Hole-type charge carriers in Ga<sub>2</sub>GeO<sub>5</sub> [#58] was studied in r2SCAN with spin–orbit coupling (remark: The holes are so heavy that they may hop rather than move in bands, which the calculation assumes), where its Seebeck coefficient at 300 K and a carrier concentration of 1e+18 cm⁻³ equals 714 uV/K, its Seebeck coefficient at 300 K and a carrier concentration of 1e+19 cm⁻³ equals 516 uV/K, its Seebeck coefficient at 300 K and a carrier concentration of 1e+20 cm⁻³ equals 320 uV/K and its Seebeck coefficient at 300 K and a carrier concentration of 1e+21 cm⁻³ equals 142 uV/K. Holes in BaCa3Si10O6N12 [P1] was studied in r2SCAN with spin–orbit coupling, where its Seebeck coefficient at 300 K and a carrier concentration of 1e+18 cm⁻³ equals 607 uV/K, its Seebeck coefficient at 300 K and a carrier concentration of 1e+19 cm⁻³ equals 408 uV/K, its Seebeck coefficient at 300 K and a carrier concentration of 1e+20 cm⁻³ equals 212 uV/K and its Seebeck coefficient at 300 K and a carrier concentration of 1e+21 cm⁻³ equals 57 uV/K. Within r2SCAN with spin–orbit coupling, electrons in the conduction band of Hg<sub>2</sub>P<sub>2</sub>O<sub>7</sub>·2H<sub>2</sub>O [#2] is found to have a Seebeck coefficient at 300 K and a carrier concentration of 1e+18 cm⁻³ of -408 uV/K, a Seebeck coefficient at 300 K and a carrier concentration of 1e+19 cm⁻³ of -217 uV/K and a Seebeck coefficient at 300 K and a carrier concentration of 1e+20 cm⁻³ of -71 uV/K. Electrons in RbZn(HSeO3)2Cl [P2/c] was studied in r2SCAN with spin–orbit coupling, where its Seebeck coefficient at 300 K and a carrier concentration of 1e+18 cm⁻³ equals -533 uV/K, its Seebeck coefficient at 300 K and a carrier concentration of 1e+19 cm⁻³ equals -336 uV/K, its Seebeck coefficient at 300 K and a carrier concentration of 1e+20 cm⁻³ equals -153 uV/K and its Seebeck coefficient at 300 K and a carrier concentration of 1e+21 cm⁻³ equals -50 uV/K. Within r2SCAN with spin–orbit coupling, hole-type charge carriers in Ni<sub>2</sub>MgH<sub>3</sub> [#64] (remark: The undoped crystal's own electrons and holes change the coefficient by 10 μV/K or more up to 10²⁰ per cm³ at 300 K, up to 10²¹ at 600 K and up to 10²¹ at 900 K, and the second set's often at heavier doping and lower temperature too. Those values hang on the overlap, and on giving electrons and holes the same relaxation time. r2SCAN can close a real gap) is found to have a Seebeck coefficient at 300 K and a carrier concentration of 1e+18 cm⁻³ of 0 uV/K, a Seebeck coefficient at 300 K and a carrier concentration of 1e+19 cm⁻³ of 0 uV/K, a Seebeck coefficient at 300 K and a carrier concentration of 1e+20 cm⁻³ of 0 uV/K and a Seebeck coefficient at 300 K and a carrier concentration of 1e+21 cm⁻³ of 0 uV/K. Electrons in the conduction band of AlSe [#194] was studied in r2SCAN with spin–orbit coupling, where its Seebeck coefficient at 300 K and a carrier concentration of 1e+18 cm⁻³ equals -520 uV/K, its Seebeck coefficient at 300 K and a carrier concentration of 1e+19 cm⁻³ equals -324 uV/K, its Seebeck coefficient at 300 K and a carrier concentration of 1e+20 cm⁻³ equals -149 uV/K and its Seebeck coefficient at 300 K and a carrier concentration of 1e+21 cm⁻³ equals -42 uV/K. Electrons in the conduction band of gamma-zirconium phosphate (Zr(H<sub>2</sub>PO<sub>4</sub>)(PO<sub>4</sub>)·2H<sub>2</sub>O) was studied in HSE06 with spin–orbit coupling (remark: The electrons are so heavy that they may hop rather than move in bands, which the calculation assumes), where its Seebeck coefficient at 300 K and a carrier concentration of 1e+18 cm⁻³ equals -704 uV/K, its Seebeck coefficient at 300 K and a carrier concentration of 1e+19 cm⁻³ equals -506 uV/K, its Seebeck coefficient at 300 K and a carrier concentration of 1e+20 cm⁻³ equals -307 uV/K and its Seebeck coefficient at 300 K and a carrier concentration of 1e+21 cm⁻³ equals -120 uV/K. Within r2SCAN with spin–orbit coupling, hole-type charge carriers in CdI2-type SiS<sub>2</sub> is found to have a Seebeck coefficient at 300 K and a carrier concentration of 1e+18 cm⁻³ of 680 uV/K, a Seebeck coefficient at 300 K and a carrier concentration of 1e+19 cm⁻³ of 482 uV/K, a Seebeck coefficient at 300 K and a carrier concentration of 1e+20 cm⁻³ of 288 uV/K and a Seebeck coefficient at 300 K and a carrier concentration of 1e+21 cm⁻³ of 121 uV/K. Within r2SCAN with spin–orbit coupling, electrons in Ca3SbAs [Pmmn] (remark: The undoped crystal's own electrons and holes change the coefficient by 10 μV/K or more up to 10¹⁸ per cm³ at 900 K, and the second set's often at heavier doping and lower temperature too. Those values hang on the gap, and on giving electrons and holes the same relaxation time. r2SCAN usually makes a gap too narrow. HSE06 gives these bands a gap of 1.19 eV) is found to have a Seebeck coefficient at 300 K and a carrier concentration of 1e+18 cm⁻³ of -432 uV/K, a Seebeck coefficient at 300 K and a carrier concentration of 1e+19 cm⁻³ of -247 uV/K, a Seebeck coefficient at 300 K and a carrier concentration of 1e+20 cm⁻³ of -144 uV/K and a Seebeck coefficient at 300 K and a carrier concentration of 1e+21 cm⁻³ of -60 uV/K. Hole-type charge carriers in Ba<sub>6</sub>TeSe<sub>2</sub>S<sub>3</sub> [#12] was studied in HSE06 with spin–orbit coupling, where its Seebeck coefficient at 300 K and a carrier concentration of 1e+18 cm⁻³ equals 481 uV/K, its Seebeck coefficient at 300 K and a carrier concentration of 1e+19 cm⁻³ equals 286 uV/K, its Seebeck coefficient at 300 K and a carrier concentration of 1e+20 cm⁻³ equals 110 uV/K and its Seebeck coefficient at 300 K and a carrier concentration of 1e+21 cm⁻³ equals 23 uV/K. Within HSE06 with spin–orbit coupling, hole-type charge carriers in Zn<sub>2</sub>OSe [#122] is found to have a Seebeck coefficient at 300 K and a carrier concentration of 1e+18 cm⁻³ of 698 uV/K, a Seebeck coefficient at 300 K and a carrier concentration of 1e+19 cm⁻³ of 500 uV/K, a Seebeck coefficient at 300 K and a carrier concentration of 1e+20 cm⁻³ of 303 uV/K and a Seebeck coefficient at 300 K and a carrier concentration of 1e+21 cm⁻³ of 120 uV/K. Within r2SCAN with spin–orbit coupling, electrons in the conduction band of HgNaPO<sub>4</sub> [#63] is found to have a Seebeck coefficient at 300 K and a carrier concentration of 1e+18 cm⁻³ of -389 uV/K, a Seebeck coefficient at 300 K and a carrier concentration of 1e+19 cm⁻³ of -200 uV/K and a Seebeck coefficient at 300 K and a carrier concentration of 1e+20 cm⁻³ of -62 uV/K. Within HSE06 with spin–orbit coupling, electrons in the conduction band of Ta<sub>2</sub>Bi<sub>4</sub>O<sub>11</sub> [#2] is found to have a Seebeck coefficient at 300 K and a carrier concentration of 1e+18 cm⁻³ of -620 uV/K, a Seebeck coefficient at 300 K and a carrier concentration of 1e+19 cm⁻³ of -423 uV/K, a Seebeck coefficient at 300 K and a carrier concentration of 1e+20 cm⁻³ of -232 uV/K and a Seebeck coefficient at 300 K and a carrier concentration of 1e+21 cm⁻³ of -71 uV/K. Within r2SCAN with spin–orbit coupling, electrons in the conduction band of Nb<sub>2</sub>CaO<sub>6</sub> [#12] is found to have a Seebeck coefficient at 300 K and a carrier concentration of 1e+18 cm⁻³ of -571 uV/K, a Seebeck coefficient at 300 K and a carrier concentration of 1e+19 cm⁻³ of -374 uV/K, a Seebeck coefficient at 300 K and a carrier concentration of 1e+20 cm⁻³ of -187 uV/K and a Seebeck coefficient at 300 K and a carrier concentration of 1e+21 cm⁻³ of -64 uV/K. Holes in Ba(OH)Br·2H2O [P4/nmm] was studied in r2SCAN with spin–orbit coupling, where its Seebeck coefficient at 300 K and a carrier concentration of 1e+18 cm⁻³ equals 696 uV/K, its Seebeck coefficient at 300 K and a carrier concentration of 1e+19 cm⁻³ equals 498 uV/K, its Seebeck coefficient at 300 K and a carrier concentration of 1e+20 cm⁻³ equals 302 uV/K and its Seebeck coefficient at 300 K and a carrier concentration of 1e+21 cm⁻³ equals 129 uV/K. Within HSE06 with spin–orbit coupling, hole-type charge carriers in Li<sub>2</sub>BaMgP<sub>2</sub>O<sub>8</sub> [#147] is found to have a Seebeck coefficient at 300 K and a carrier concentration of 1e+18 cm⁻³ of 750 uV/K, a Seebeck coefficient at 300 K and a carrier concentration of 1e+19 cm⁻³ of 552 uV/K, a Seebeck coefficient at 300 K and a carrier concentration of 1e+20 cm⁻³ of 358 uV/K and a Seebeck coefficient at 300 K and a carrier concentration of 1e+21 cm⁻³ of 185 uV/K. Within HSE06 with spin–orbit coupling, hole-type charge carriers in kesterite ZnCu<sub>2</sub>GeS<sub>4</sub> is found to have a Seebeck coefficient at 300 K and a carrier concentration of 1e+18 cm⁻³ of 556 uV/K, a Seebeck coefficient at 300 K and a carrier concentration of 1e+19 cm⁻³ of 363 uV/K, a Seebeck coefficient at 300 K and a carrier concentration of 1e+20 cm⁻³ of 197 uV/K and a Seebeck coefficient at 300 K and a carrier concentration of 1e+21 cm⁻³ of 70 uV/K. Electrons in the conduction band of NbAg<sub>3</sub>S<sub>4</sub> [#215] was studied in HSE06 with spin–orbit coupling, where its Seebeck coefficient at 300 K and a carrier concentration of 1e+18 cm⁻³ equals -631 uV/K, its Seebeck coefficient at 300 K and a carrier concentration of 1e+19 cm⁻³ equals -433 uV/K, its Seebeck coefficient at 300 K and a carrier concentration of 1e+20 cm⁻³ equals -240 uV/K and its Seebeck coefficient at 300 K and a carrier concentration of 1e+21 cm⁻³ equals -85 uV/K. Hole-type charge carriers in ZnCa<sub>2</sub>PN [#11] was studied in r2SCAN with spin–orbit coupling, where its Seebeck coefficient at 300 K and a carrier concentration of 1e+18 cm⁻³ equals 436 uV/K, its Seebeck coefficient at 300 K and a carrier concentration of 1e+19 cm⁻³ equals 244 uV/K, its Seebeck coefficient at 300 K and a carrier concentration of 1e+20 cm⁻³ equals 93 uV/K and its Seebeck coefficient at 300 K and a carrier concentration of 1e+21 cm⁻³ equals 20 uV/K. Within hybrid DFT (HSE06), holes in HoVO4 [I41/amd] is found to have a Seebeck coefficient at 300 K and a carrier concentration of 1e+18 cm⁻³ of 713 uV/K, a Seebeck coefficient at 300 K and a carrier concentration of 1e+19 cm⁻³ of 515 uV/K, a Seebeck coefficient at 300 K and a carrier concentration of 1e+20 cm⁻³ of 318 uV/K and a Seebeck coefficient at 300 K and a carrier concentration of 1e+21 cm⁻³ of 141 uV/K. Within r2SCAN with spin–orbit coupling, hole-type charge carriers in delafossite AgLuO<sub>2</sub> [#166] is found to have a Seebeck coefficient at 300 K and a carrier concentration of 1e+18 cm⁻³ of 669 uV/K, a Seebeck coefficient at 300 K and a carrier concentration of 1e+19 cm⁻³ of 471 uV/K, a Seebeck coefficient at 300 K and a carrier concentration of 1e+20 cm⁻³ of 276 uV/K and a Seebeck coefficient at 300 K and a carrier concentration of 1e+21 cm⁻³ of 112 uV/K. Within HSE06 with spin–orbit coupling, electrons in MgHgCd2Se4 [I-42m] is found to have a Seebeck coefficient at 300 K and a carrier concentration of 1e+18 cm⁻³ of -236 uV/K, a Seebeck coefficient at 300 K and a carrier concentration of 1e+19 cm⁻³ of -84 uV/K and a Seebeck coefficient at 300 K and a carrier concentration of 1e+20 cm⁻³ of -23 uV/K. Electrons in the conduction band of AgSrP [#194] was studied in HSE06 with spin–orbit coupling, where its Seebeck coefficient at 300 K and a carrier concentration of 1e+18 cm⁻³ equals -518 uV/K, its Seebeck coefficient at 300 K and a carrier concentration of 1e+19 cm⁻³ equals -350 uV/K, its Seebeck coefficient at 300 K and a carrier concentration of 1e+20 cm⁻³ equals -221 uV/K and its Seebeck coefficient at 300 K and a carrier concentration of 1e+21 cm⁻³ equals -93 uV/K. Within r2SCAN with spin–orbit coupling, hole-type charge carriers in Nb<sub>2</sub>Ba<sub>2</sub>O<sub>7</sub> [#36] is found to have a Seebeck coefficient at 300 K and a carrier concentration of 1e+18 cm⁻³ of 735 uV/K, a Seebeck coefficient at 300 K and a carrier concentration of 1e+19 cm⁻³ of 536 uV/K, a Seebeck coefficient at 300 K and a carrier concentration of 1e+20 cm⁻³ of 337 uV/K and a Seebeck coefficient at 300 K and a carrier concentration of 1e+21 cm⁻³ of 131 uV/K. Within r2SCAN with spin–orbit coupling, electrons in the conduction band of ordered PtCd<sub>0.5</sub>Zn<sub>0.5</sub> [#123] (remark: The undoped crystal's own electrons and holes change the coefficient by 10 μV/K or more up to 10²¹ per cm³ at 300 K, up to 10²¹ at 600 K and up to 10²¹ at 900 K, and the second set's often at heavier doping and lower temperature too. Those values hang on the overlap, and on giving electrons and holes the same relaxation time) is found to have a Seebeck coefficient at 300 K and a carrier concentration of 1e+18 cm⁻³ of 0 uV/K, a Seebeck coefficient at 300 K and a carrier concentration of 1e+19 cm⁻³ of 0 uV/K, a Seebeck coefficient at 300 K and a carrier concentration of 1e+20 cm⁻³ of 0 uV/K and a Seebeck coefficient at 300 K and a carrier concentration of 1e+21 cm⁻³ of 0 uV/K. Electrons in In2O(PO4) [P-1] was studied in r2SCAN with spin–orbit coupling, where its Seebeck coefficient at 300 K and a carrier concentration of 1e+18 cm⁻³ equals -485 uV/K, its Seebeck coefficient at 300 K and a carrier concentration of 1e+19 cm⁻³ equals -290 uV/K, its Seebeck coefficient at 300 K and a carrier concentration of 1e+20 cm⁻³ equals -120 uV/K and its Seebeck coefficient at 300 K and a carrier concentration of 1e+21 cm⁻³ equals -29 uV/K. Within r2SCAN with spin–orbit coupling, electrons in the conduction band of PtCa<sub>6</sub>O<sub>8</sub> [#225] is found to have a Seebeck coefficient at 300 K and a carrier concentration of 1e+18 cm⁻³ of -561 uV/K, a Seebeck coefficient at 300 K and a carrier concentration of 1e+19 cm⁻³ of -364 uV/K, a Seebeck coefficient at 300 K and a carrier concentration of 1e+20 cm⁻³ of -178 uV/K and a Seebeck coefficient at 300 K and a carrier concentration of 1e+21 cm⁻³ of -51 uV/K. Within HSE06 with spin–orbit coupling, hole-type charge carriers in MoMgCa<sub>2</sub>O<sub>6</sub> [#14] (remark: The holes are so heavy that they may hop rather than move in bands, which the calculation assumes) is found to have a Seebeck coefficient at 300 K and a carrier concentration of 1e+18 cm⁻³ of 774 uV/K, a Seebeck coefficient at 300 K and a carrier concentration of 1e+19 cm⁻³ of 576 uV/K, a Seebeck coefficient at 300 K and a carrier concentration of 1e+20 cm⁻³ of 380 uV/K and a Seebeck coefficient at 300 K and a carrier concentration of 1e+21 cm⁻³ of 198 uV/K. Within HSE06 with spin–orbit coupling, hole-type charge carriers in SnSr<sub>2</sub>SbP [#11] is found to have a Seebeck coefficient at 300 K and a carrier concentration of 1e+18 cm⁻³ of 604 uV/K, a Seebeck coefficient at 300 K and a carrier concentration of 1e+19 cm⁻³ of 406 uV/K, a Seebeck coefficient at 300 K and a carrier concentration of 1e+20 cm⁻³ of 211 uV/K and a Seebeck coefficient at 300 K and a carrier concentration of 1e+21 cm⁻³ of 35 uV/K. Hole-type charge carriers in SmNaS<sub>2</sub> [#166] was studied in hybrid DFT (HSE06), where its Seebeck coefficient at 300 K and a carrier concentration of 1e+18 cm⁻³ equals 657 uV/K, its Seebeck coefficient at 300 K and a carrier concentration of 1e+19 cm⁻³ equals 459 uV/K, its Seebeck coefficient at 300 K and a carrier concentration of 1e+20 cm⁻³ equals 264 uV/K and its Seebeck coefficient at 300 K and a carrier concentration of 1e+21 cm⁻³ equals 93 uV/K. Electrons in Ca3Si9B36C [R3m] was studied in HSE06 with spin–orbit coupling, where its Seebeck coefficient at 300 K and a carrier concentration of 1e+18 cm⁻³ equals -471 uV/K, its Seebeck coefficient at 300 K and a carrier concentration of 1e+19 cm⁻³ equals -275 uV/K, its Seebeck coefficient at 300 K and a carrier concentration of 1e+20 cm⁻³ equals -100 uV/K and its Seebeck coefficient at 300 K and a carrier concentration of 1e+21 cm⁻³ equals -22 uV/K.